DFT results

compound & symmetry & method & result \\
\hline
orthorhombic cesium molybdenyl iodate (CsMoO₃(IO₃)) & Pna2₁ & DFT (r2SCAN) & largest linear electro-optic coefficient 35.1 pm/V; largest EO figure of merit n³r 273 pm/V; largest electro-optic n³r normalised to the permittivity along the field 14.4 pm/V \\
orthorhombic K₂SnO₂ & P2₁2₁2₁ & DFT (r2SCAN) & largest linear electro-optic coefficient 0.70 pm/V; largest EO figure of merit n³r 4.70 pm/V; largest electro-optic n³r normalised to the permittivity along the field 0.73 pm/V \\
VRhSn & F-43m & DFT (r2SCAN) & largest linear electro-optic coefficient 2.67 pm/V; largest EO figure of merit n³r 435 pm/V; largest electro-optic n³r normalised to the permittivity along the field 9.80 pm/V; refractive index 5.464 \\
monoclinic ordered CuAlSe₁.₅S₀.₅ & C2 & DFT (r2SCAN) & largest linear electro-optic coefficient 0.71 pm/V \\
CaMg2SbAs & P3m1 & r2SCAN and r2SCAN+rVV10 & largest linear electro-optic coefficient 1.28 pm/V; largest EO figure of merit n³r 32.6 pm/V; largest electro-optic n³r normalised to the permittivity along the field 2.07 pm/V \\
orthorhombic Ho₃GaO₆ & Cmc2₁ & DFT (r2SCAN) & largest linear electro-optic coefficient 1.91 pm/V; largest EO figure of merit n³r 15.0 pm/V; largest electro-optic n³r normalised to the permittivity along the field 1.14 pm/V \\
Mg2Zn3SeS4 & I-4m2 & DFT (r2SCAN) & largest linear electro-optic coefficient 1.20 pm/V; largest EO figure of merit n³r 12.7 pm/V; largest electro-optic n³r normalised to the permittivity along the field 1.67 pm/V \\
orthorhombic Ag₂MgGeS₄ & Pmn2₁ & DFT (r2SCAN) & largest linear electro-optic coefficient 2.79 pm/V; largest EO figure of merit n³r 38.9 pm/V; largest electro-optic n³r normalised to the permittivity along the field 4.78 pm/V \\